## Ti2MnPt (Fm-3m)
r2SCAN meta-GGA results
unit cell volume: 241.1 Å³
number of atoms in the cell: 16

## monoclinic TiVSi4 (P2/c)
r2SCAN meta-GGA results
unit cell volume: 158.6 Å³
number of atoms in the cell: 12

## cubic Hf2Cu (Fd-3m)
SevenNet-l3i5 (machine-learned potential) results
unit cell volume: 519.1 Å³
number of atoms in the cell: 24

## monoclinic Si2SSe3 (C2/m)
rVV10 results
volume of the unit cell (24 atoms): 652.5 Å³
volume per atom: 27.19 Å³

## cubic PtCu3 (Pm-3m)
MEAM (force field) results
unit-cell volume (4 atoms): 50.87 Å³

## monoclinic Pb2SnSTeSe (C2)
DFT (PBEsol) results
remark: doubtful: it relaxed to a cell whose proportions differ from the given one's by over 8%
unit-cell volume (Z = 2): 341.4 Å³

## A15 trimolybdenum silicide (Pm-3n)
HISS results
volume of the conventional unit cell: 113.6 Å³
number of formula units Z: 2

## monoclinic In2ZrBr2I4 (C2/m)
r2SCAN meta-GGA results
cell volume: 699.1 Å³
number of atoms in the cell: 18

## Zn2SeTe (P3m1)
PBE+rVV10L results
cell volume V: 104.4 Å³
number of formula units Z: 1
volume per atom: 26.09 Å³

## orthorhombic Cd2BeTe3 (Cmc21)
r2SCAN meta-GGA results
unit cell volume: 728.9 Å³
number of formula units Z: 4
volume per atom: 30.37 Å³

## monoclinic Cu2HgSiTe3S (Cm)
HSE06+D3 results
conventional cell volume (16 atoms): 392.2 Å³

## LuPb2NbO6 (P4/mmm)
r2SCAN meta-GGA results
volume of the conventional unit cell (Z = 1): 143.5 Å³

## monoclinic PbGe4Se2Te3 (Cm)
r2SCAN meta-GGA results
cell volume: 552.6 Å³
number of formula units Z: 2

## monoclinic Mg3SeTe2 (Cm)
DFT (PBEsol) results
remark: doubtful: it relaxed to a cell whose proportions differ from the given one's by over 8%
cell volume: 369.4 Å³
number of atoms in the cell: 12

## orthorhombic Ti3Nb2VN6 (Amm2)
r2SCAN meta-GGA results
volume of the conventional unit cell: 234.2 Å³
number of atoms in the cell: 24

## Zr2CuAg3Si4 (C222)
r2SCAN meta-GGA results
volume of the unit cell (Z = 2): 326.3 Å³

## W2Mg3 (Fmmm)
DFT (PBE) results
unit cell volume (20 atoms): 356.0 Å³

## trigonal La4Y2O9 (P-3m1)
r²SCAN+D3(BJ)-ATM results
volume of the unit cell (Z = 1): 230.4 Å³

## CaCu5-type SrPt5
HSE06 hybrid DFT results
conventional cell volume: 111.4 Å³
number of formula units Z: 1

## cubic MgCu4In (F-43m)
DFT (PBEsol) results
volume of the unit cell: 337.6 Å³
number of formula units Z: 4

## trigonal lanthanum scandium oxide (LaScO3) (P3m1)
DFT (PBE) results
unit cell volume (Z = 1): 70.90 Å³
volume per atom: 14.18 Å³

## ScAlN2 (P4/nmm)
DFT (PBEsol) results
volume of the conventional unit cell: 79.19 Å³
number of atoms in the cell: 8

## triclinic C6H2Ga2Cl2O4 (P-1)
DFT-LDA results
cell volume V (Z = 1): 197.8 Å³

## rutile-type tungsten(IV) oxide
WC results
unit cell volume (Z = 2): 65.80 Å³